Task: estimate the r²SCAN result for Na₃CuTe₂ [No. 72].
Answer: formation energy from the elements -0.8 eV atom⁻¹

Task: estimate the r²SCAN+rVV10 result for KNa2Bi3 [Pmmm].
Answer: formation energy from the elements -0.4 eV atom⁻¹

Task: estimate the GGA-PBE result for BaRu₂Rh₂B₄ [No. 81].
Answer: formation energy from the elements -0.3 eV atom⁻¹

Q: What does r²SCAN give for YMnIr [Imma]?
A: The formation energy from the elements is -0.7 eV atom⁻¹.

Q: What does r²SCAN+rVV10 give for AcICl₃ [No. 4]?
A: The formation energy from the elements is -2.3 eV atom⁻¹.

Q: What does PET-OMat-S (machine-learned potential) give for InGa₂AlP₄ [No. 121]?
A: The formation energy from the elements is -0.4 eV atom⁻¹.

Task: estimate the r²SCAN+U+rVV10 result for Fe2OCl4 [C2/m].
Answer: formation energy from the elements -1.1 eV atom⁻¹

Q: What does r²SCAN give for Li₈Tc₆O₂₅ [No. 1] (no spin)?
A: The formation energy from the elements is -1.8 eV atom⁻¹.

Q: What does GGA-PBE give for Ge₄Te₂SeS [No. 1]?
A: The formation energy from the elements is -0.1 eV atom⁻¹.

Task: estimate the r²SCAN result for VO(OH) [Pmn21].
Answer: formation energy from the elements -2.1 eV atom⁻¹

Q: What does GGA-PBE give for Th₃In [No. 223]?
A: The formation energy from the elements is 0.0 eV atom⁻¹.

Task: estimate the GGA-PBE result for WTiO₄ [No. 65] (remark: doubtful: it includes the strain energy of another functional's geometry).
Answer: formation energy from the elements -2.4 eV atom⁻¹

Q: What does r²SCAN give for Bi₂SnS₄ [No. 166]?
A: The formation energy from the elements is -0.4 eV atom⁻¹.

Q: What does GGA-PBEsol give for SrCP₂ [No. 166]?
A: The formation energy from the elements is 0.0 eV atom⁻¹.

Q: What does r²SCAN give for CeNi4Ga [Cmmm]?
A: The formation energy from the elements is -0.4 eV atom⁻¹.

Task: estimate the GGA-PBE result for Ta₄OsC₃ [No. 194].
Answer: formation energy from the elements -0.5 eV atom⁻¹